DFT results

We ran r²SCAN+rVV10 on HgI3Li [P1] and found that its unit-cell volume (20 atoms) is 737.4 Å³ and its volume per atom is 36.87 Å³.
We ran HSE12s on CGeSi10 [P3m1] and found that its unit-cell volume (12 atoms) is 223.0 Å³.
When Ni5PtB6 [Cm] is calculated with PET-OMat-S (machine-learned potential), the unit cell volume (Z = 2) is 224.5 Å³.
When CrMnV3 [Cmcm] is calculated with r²SCAN, the unit cell volume (Z = 4) is 250.2 Å³.
When boron carbide (B4C) [Cm] is calculated with r²SCAN, the volume of the unit cell is 216.6 Å³ and the number of formula units Z is 6.
We ran HISS on Ti3MoAl4 [C2/m] and found that its unit cell volume is 248.9 Å³ and its number of atoms in the cell is 16.
When PdV2 [Fmmm] is calculated with BEEF-vdW, the unit cell volume (12 atoms) is 169.8 Å³ and the volume per atom is 14.15 Å³.
We ran LDA on LiO8 [F222] and found that its volume of the unit cell (36 atoms) is 335.2 Å³.
When AlBiO3 [C2/m] is calculated with GGA-PBEsol, the cell volume is 241.5 Å³ and the number of atoms in the cell is 20.
We ran GFN1-xTB (tight binding) on In5GaN6 [P3m1] and found that its unit-cell volume is 198.7 Å³ and its number of formula units Z is 1.
When Cs2Te2S [Pnma] is calculated with r²SCAN, the volume of the unit cell is 838.0 Å³ and the number of formula units Z is 4.
We ran SevenNet-l3i5 (machine-learned potential) on Ag2AsAu2F [Fdd2] and found that its volume of the unit cell is 905.3 Å³ and its number of formula units Z is 8.